Simulation summary

crystal & space group & functional & result \\
\hline
PtCu3 & Pmmm & PBE & volume of the conventional unit cell (4 atoms) 51.72 Å³; volume per atom 12.93 Å³ \\
LiSiS & No. 164 & HSE06 & volume of the conventional unit cell 111.8 Å³; number of atoms in the cell 6; volume per atom 18.64 Å³ \\
GePb3C3Sn & Pmm2 & MACE-MPA-0 (machine-learned potential) & volume of the conventional unit cell (Z = 1) 165.6 Å³ \\
Ba$_{4}$Pb$_{2}$HfO$_{8}$ & No. 139 & r²SCAN & volume of the conventional unit cell (Z = 2) 594.9 Å³ \\
TaGaSn & No. 129 & r²SCAN & volume of the conventional unit cell (Z = 2) 115.9 Å³; volume per atom 19.31 Å³ \\
TaMoC$_{2}$ & No. 187 & PBEsol & volume of the conventional unit cell 42.91 Å³; number of atoms in the cell 4 \\
Pd$_{3}$S$_{2}$ & No. 155 & PBEsol & volume of the conventional unit cell (hexagonal axes) 249.6 Å³; number of formula units Z 3; volume per atom 16.64 Å³ \\
YRu$_{2}$Cu$_{2}$C & No. 123 & PBEsol & volume of the conventional unit cell (6 atoms) 84.99 Å³ \\
SrDyF$_{5}$ & No. 15 & r²SCAN & volume of the conventional unit cell (28 atoms) 378.8 Å³ \\
PdNiSi$_{2}$ & No. 31 & LDA & volume of the conventional unit cell 103.9 Å³; number of atoms in the cell 8; volume per atom 12.99 Å³ \\
KNa(HNO3)4(NO3)2 & P1 & r2SCAN+rVV10 & volume of the conventional unit cell 358.5 Å³; number of formula units Z 1 \\
CsLiTiF6 & P312 & LDA & volume of the conventional unit cell 142.3 Å³; number of formula units Z 1 \\
MgBe$_{2}$ZnS$_{4}$ & No. 111 & r²SCAN & volume of the conventional unit cell (8 atoms) 140.7 Å³; volume per atom 17.59 Å³ \\
BaAlGa & P-6m2 & PET-MAD-S 1.6 (machine-learned potential) & volume of the conventional unit cell (Z = 1) 89.14 Å³ \\
Ta$_{2}$FeCoNi$_{4}$ & No. 65 & r²SCAN & volume of the conventional unit cell (16 atoms) 194.9 Å³ \\
C12H12Cl12 & P-1 & LDA & volume of the conventional unit cell (Z = 1) 455.6 Å³ \\